First-principles data

[DFT-PBEsol] L10 PdAu (space group P4/mmm): unit cell volume (2 atoms) = 31.39 Å³
[DFT (r2SCAN)] Ni4Si3 (space group Immm): unit-cell volume (Z = 2) = 154.1 Å³, volume per atom = 11.01 Å³
[SevenNet-0 (machine-learned potential)] Ba2BiSbO6 (space group Fm-3m): cell volume = 652.2 Å³, number of atoms in the cell = 40, volume per atom = 16.30 Å³
[DFT (r2SCAN)] Y5As2O10Br (space group C2/m): conventional cell volume (36 atoms) = 525.6 Å³
[MACE-MPA-0 (machine-learned potential)] BaCu2Si (space group R3m): cell volume V (hexagonal axes) = 272.1 Å³, number of atoms in the cell = 12
[DFT-PBEsol] ZnCd3C4N8 (space group R-3m): unit cell volume (hexagonal axes) = 596.2 Å³, number of formula units Z = 3
[DFT (r2SCAN)] Sn2Te (space group P63/mmc): unit cell volume (6 atoms) = 183.0 Å³
[DFT (r2SCAN)] K3AlO3 (space group C2/m): unit cell volume = 480.5 Å³, number of atoms in the cell = 28
[DFT (r2SCAN)] Ti4C3 (space group Cmmm): volume of the conventional unit cell (Z = 2) = 161.1 Å³
[DFT (r2SCAN)] BaLaNiRuO6 (space group R3): unit-cell volume (hexagonal axes) = 375.0 Å³, number of atoms in the cell = 30
[SCAN+rVV10] TiPt3Se6Te2 (space group P3m1): volume of the conventional unit cell (Z = 1) = 270.0 Å³
[vdW-DF3-opt1] P2Te3 (space group C2/m): unit cell volume (Z = 2) = 254.6 Å³, volume per atom = 25.46 Å³
[DFT-PBE] Y2GaAl3N6 (space group Cm): unit cell volume = 313.1 Å³, number of formula units Z = 2, volume per atom = 13.05 Å³
[PBE+D3(BJ)] orthorhombic As: volume of the unit cell (8 atoms) = 173.2 Å³
[r2SCAN+D3(BJ)] W2Ta2Se7Te (space group Pm): volume of the unit cell = 263.1 Å³, number of atoms in the cell = 12
[optB88-vdW] CaYB4 (space group P6/mmm): volume of the conventional unit cell (Z = 1) = 73.00 Å³
[B3LYP] Zn8Be8Ge16PN31 (space group P1): unit cell volume = 686.1 Å³, number of atoms in the cell = 64
[DFT (r2SCAN)] Ba4MgIn (space group P4/mmm): cell volume V (Z = 1) = 293.6 Å³, volume per atom = 48.93 Å³
[MACE-MPA-0 (machine-learned potential)] KCu2VSe4 (space group Ama2): unit cell volume (32 atoms) = 833.6 Å³
[DFT (r2SCAN)] TiTa3 (space group Fm-3m): unit-cell volume = 284.3 Å³, number of formula units Z = 4, volume per atom = 17.77 Å³
[DFT-PBEsol] ZnPd2In (space group P4/mmm): conventional cell volume (Z = 1) = 61.84 Å³
[r2SCAN+rVV10] RbCdBr3 (space group P6_3/mmc): volume of the conventional unit cell = 325.1 Å³, number of formula units Z = 2
[DFT (r2SCAN)] CuInSn (space group P63mc): cell volume = 129.5 Å³, number of formula units Z = 2
[DFT (r2SCAN)] Mn4Pd4Pt5 (space group I4/m): conventional cell volume = 387.4 Å³, number of atoms in the cell = 26
[DFT (LDA)] MoAs (space group I4_1md): unit cell volume = 125.5 Å³, number of atoms in the cell = 8, volume per atom = 15.69 Å³
[DFT-PBEsol] Ca2CuZn4Ge3 (space group P-4m2): cell volume V = 179.6 Å³, number of atoms in the cell = 10
[PET-OMat-S (machine-learned potential)] Pt3NiGe2Si2 (space group Pm): unit cell volume = 122.6 Å³, number of atoms in the cell = 8
[DFT (r2SCAN)] La10Ge3P3 (space group P-62m): unit cell volume (Z = 1) = 461.8 Å³, volume per atom = 28.86 Å³
[PET-MAD-S 1.6 (machine-learned potential)] InGaAsSb (space group Pmm2): unit cell volume (4 atoms) = 114.4 Å³, volume per atom = 28.61 Å³
[DFT-PBEsol] VN (space group P6_3/mmc): unit-cell volume (Z = 2) = 33.72 Å³
[r2SCAN+SOC] LaLu5IrS2 (space group Amm2): unit cell volume = 415.1 Å³, number of atoms in the cell = 18, volume per atom = 23.06 Å³
[DFT (r2SCAN)] ScIn3O6 (space group Cm): unit cell volume = 259.1 Å³, number of atoms in the cell = 20